First-principles data

## Be₄Bi₃Cs (P4/mmm)
HSE06 results
theoretical minimum direct band gap: 0.242 eV

## barium disulfide (Immm)
B3PW91 results
theoretical minimum direct band gap: 2.894 eV

## C20H10N2 (P-1), at 1.5 GPa
rVV10 results
theoretical minimum direct band gap: 0.752 eV

## Al₂InN₅Sc₂ (P1̄), on the lattice of Sc2InGa2N5
HSE06 results
theoretical minimum direct band gap: 3.292 eV

## Si₃Sn (P4̄m2)
HSE06@PBE results
theoretical minimum direct band gap: 0.989 eV

## HfS₄Sn (P3m1), +1.5% uniaxial strain along [1-100]
SCAN0 results
theoretical minimum direct band gap: 3.591 eV

## bismuth vanadium tetraoxide (I4₁/amd), on the lattice of YVO4
DD-r²SCANH results
theoretical minimum direct band gap: 3.709 eV

## Ba3ZrTi2O9 (Pmm2), at 6 GPa
rSCAN results
theoretical minimum direct band gap: 2.884 eV

## Ca2AuAs (R3m)
PBEsol results
remark: doubtful: the gap is so narrow that the bands may be crossed or inverted
theoretical minimum direct band gap: 0.495 eV

## Ag₃CuSe₂ (R32), -0.5% biaxial strain in the (11-20) plane
HSE03 results
theoretical minimum direct band gap: 0.613 eV
strain-induced change in total energy: 0.298 meV atom⁻¹
average of the two in-plane principal stresses (tension taken as positive): -0.435 GPa

## chalcopyrite silver aluminium diselenide (I4̄2d), +0.8% uniaxial strain along [110]
MS2 results
theoretical minimum direct band gap: 1.659 eV
expt.: unstrained AgAlSe2 (chalcopyrite, I-42d): band gap = 2.55 eV

## Al₂AsIn₄P₃Sb₂ (R3), -2.25% biaxial strain in the (10-10) plane
evGW@r²SCAN results
theoretical minimum direct band gap: 0.483 eV

## GaNb₂O₈Sc (P1̄)
HSE06 results
theoretical minimum direct band gap: 4.914 eV

## Cs2LiAlCl6 (Fm-3m)
GW (G0W0@HSE06) results
theoretical minimum direct band gap: 7.052 eV

## CdZn2PBr3 (Pm)
HSE06 results
theoretical minimum direct band gap: 2.569 eV

## Mo₂Se₄Te₂W (P3m1), +1.2% uniaxial strain along [11-20]
HSE06+D3 results
theoretical minimum direct band gap: 1.051 eV
hole effective mass mh* harmonically averaged over directions: 0.661 m_e
strain-induced change in total energy: 1.581 meV atom⁻¹
σ (uniaxial, tension positive): 1.943 GPa

## MgZnSn2As4 (I-4), +2% biaxial strain in the (100) plane, other dimensions held
LC-ωPBE results
theoretical minimum direct band gap: 5.176 eV
strain-induced change in total energy: 9.762 meV atom⁻¹
average of the two in-plane principal stresses (tension taken as positive): 2.965 GPa

## AsGa₈P₃Sb₄ (C2), on the lattice of Al8AsP3Sb4
PBE0-1/3 results
theoretical minimum direct band gap: 2.485 eV

## HfO₈SrV₂ (C2/m), +1.5% uniaxial strain along [001]
r²SCAN0 results
theoretical minimum direct band gap: 5.734 eV

## Sn5GeN8 (R-3m)
r2SCAN results
theoretical minimum direct band gap: 0.727 eV

## Cd₂Te₅Zn₃ (I4̄m2), +1.2% shear strain between [100] and [001]
PBEsol results
theoretical minimum direct band gap: 0.887 eV
expt.: Cd0.4Zn0.6Te (alloy, zincblende, F-43m): optical gap = 1.7 eV (film, direct, thermally evaporated, annealed at 400 C in Ar, UV-VIS-NIR spectroscopy)

## rhombohedral barium metatitanate, +1% uniaxial strain along [11-20]
DD-PBE0 results
theoretical minimum direct band gap: 4.067 eV
expt.: unstrained BaTiO3 (tetragonal, P4mm): smallest direct gap = 3.05 eV (single crystal, 298 K, from k^2 extrapolation, optical absorption edge)

## ScAsSSe3 (P1)
evGW0@r²SCAN results
theoretical minimum direct band gap: 1.616 eV

## F₂HLi (R3̄m)
HSEsol results
theoretical minimum direct band gap: 10.46 eV